GdCuIn (P6̄2m)
functional: DFT (r2SCAN)
states at the Fermi level per eV per atom of its element (Gd 5d): 0.71
states at the Fermi level per eV per atom of its element (Gd 4f): 0.041
states at the Fermi level per eV per atom of its element (Cu 3d): 0.079
states at the Fermi level per eV per atom of its element (In 5s): 0.020
states at the Fermi level per eV per atom of its element (In 5p): 0.33

SmPd₂As₂ (I4/mmm)
functional: DFT (r2SCAN)
states at the Fermi level per eV per atom of its element (Sm 5d): 0.34
states at the Fermi level per eV per atom of its element (Pd 4d): 0.20
states at the Fermi level per eV per atom of its element (As 4s): 0.035
states at the Fermi level per eV per atom of its element (As 4p): 0.23

Ag₃ZnGa₃ (P6₃/m)
functional: DFT (r2SCAN)
states at the Fermi level per eV per atom of its element (Ag 4d): 0.052
states at the Fermi level per eV per atom of its element (Zn 3d): 0.006
states at the Fermi level per eV per atom of its element (Ga 4s): 0.12
states at the Fermi level per eV per atom of its element (Ga 4p): 0.28

UReB₄ (Cmmm)
functional: DFT (r2SCAN)
states at the Fermi level per eV per atom of its element (U 6d): 0.13
states at the Fermi level per eV per atom of its element (U 5f): 1.34
states at the Fermi level per eV per atom of its element (Re 5d): 0.28
states at the Fermi level per eV per atom of its element (B 2p): 0.052

LaY₃Pd₁₂ (P4/mmm)
functional: DFT (r2SCAN)
states at the Fermi level per eV per atom of its element (La 5d): 0.38
states at the Fermi level per eV per atom of its element (La 4f): 0.027
states at the Fermi level per eV per atom of its element (Y 4d): 0.32
states at the Fermi level per eV per atom of its element (Pd 4d): 0.088

Ag₂AuZnGa (P2₁/m)
functional: DFT (r2SCAN)
states at the Fermi level per eV per atom of its element (Ag 4d): 0.046
states at the Fermi level per eV per atom of its element (Au 5d): 0.086
states at the Fermi level per eV per atom of its element (Zn 3d): 0.005
states at the Fermi level per eV per atom of its element (Ga 4s): 0.16
states at the Fermi level per eV per atom of its element (Ga 4p): 0.33

Pd₃SnSb (Cm)
functional: DFT (r2SCAN)
states at the Fermi level per eV per atom of its element (Pd 4d): 0.23
states at the Fermi level per eV per atom of its element (Sn 5s): 0.068
states at the Fermi level per eV per atom of its element (Sn 5p): 0.37
states at the Fermi level per eV per atom of its element (Sb 5s): 0.074
states at the Fermi level per eV per atom of its element (Sb 5p): 0.45

Ca₂Rh₃CuSn₄ (P4̄m2)
functional: DFT (r2SCAN)
states at the Fermi level per eV per atom of its element (Ca 3d): 0.41
states at the Fermi level per eV per atom of its element (Rh 4d): 0.63
states at the Fermi level per eV per atom of its element (Cu 3d): 0.11
states at the Fermi level per eV per atom of its element (Sn 5s): 0.053
states at the Fermi level per eV per atom of its element (Sn 5p): 0.49